{"formula": "Pb2Au3", "sg": "#43", "xc": "r²SCAN+rVV10", "total spin moment per formula unit [μB]": 0.00}
{"formula": "Pd2GdP2", "sg": "#139", "xc": "WC", "remark": "other calculations of this phase find no net moment", "total magnetic moment [μB per formula unit]": 6.91}
{"formula": "Ni3Pt2Fe3Mn2", "sg": "#123", "xc": "N12", "remark": "not the ground state", "magnetic moment [μB/formula unit]": 17.21}
{"formula": "Ruddlesden–Popper Sr3Ti2O7", "sg": "I4/mmm", "xc": "r²SCAN+rVV10", "net magnetic moment [μB per formula unit]": 0.00}
{"formula": "Fe2PtNi3", "sg": "P4/mmm", "xc": "LDA", "remark": "another spin order may be lower", "total magnetic moment per formula unit [μB]": 7.17}
{"formula": "Sr2CoMoO6", "sg": "R-3", "xc": "r²SCAN+rVV10", "magnetic moment [μB/formula unit]": 0.00}
{"formula": "InSbO4", "sg": "#109", "xc": "r²SCAN", "magnetic moment [μB per formula unit]": 0.00}
{"formula": "garnet-type Sc2Cd3Ge3O12", "xc": "r²SCAN", "total spin moment [μB per formula unit]": 0.00}
{"formula": "TlCuSe2O8", "sg": "#148", "xc": "r²SCAN", "total magnetic moment [μB/formula unit]": 2.00}
{"formula": "Mn3CsO6", "sg": "#8", "xc": "r²SCAN+U", "total spin moment [μB per formula unit]": 0.00}
{"formula": "Mn3N2", "sg": "#167", "xc": "r²SCAN", "remark": "other calculations of this phase find no net moment", "net magnetic moment [μB/formula unit]": 8.88}
{"formula": "V2Al4O9", "sg": "#165", "xc": "r²SCAN+U+rVV10", "net moment per formula unit [μB]": 0.00}
{"formula": "Np2H2SeS", "sg": "#164", "xc": "r²SCAN", "magnetic moment [μB/formula unit]": 0.00}
{"formula": "GaV4GeN2", "sg": "#187", "xc": "r²SCAN", "magnetic moment [μB per formula unit]": 0.29}
{"formula": "Ca6Ge2NS", "sg": "#14", "xc": "r²SCAN+rVV10", "net moment [μB/formula unit]": 0.83}
{"formula": "FeMn3CsAs3", "sg": "#25", "xc": "r²SCAN+rVV10", "remark": "the magnetic order is undecided", "total magnetic moment per formula unit [μB]": 0.00}
{"formula": "Dy2O2Te", "sg": "#139", "xc": "HSE", "remark": "4f moments left out", "magnetic moment per formula unit [μB]": 0.00}
{"formula": "PbBaF4", "sg": "#129", "xc": "HSE06+D3", "total spin moment [μB/formula unit]": 0.00}
{"formula": "MnTiSi", "sg": "#62", "xc": "r²SCAN", "magnetic moment per formula unit [μB]": 0.00}
{"formula": "InF", "sg": "#129", "xc": "r²SCAN", "magnetic moment [μB/formula unit]": 0.00}
{"formula": "Sc3ZrB4O12", "sg": "#155", "xc": "GGA-PBE", "total magnetic moment [μB/formula unit]": 1.0}
{"formula": "MnCa2TeO6", "sg": "#225", "xc": "SCAN", "remark": "not the ground state", "total spin moment [μB per formula unit]": 2.19}
{"formula": "spinel Cr2CdSe4", "xc": "r²SCAN+rVV10", "magnetic moment [μB/formula unit]": 6.00}
{"formula": "Ni3Co3Fe2", "sg": "#99", "xc": "GGA-PBEsol", "remark": "another spin order may be lower", "magnetic moment per formula unit [μB]": 11.91}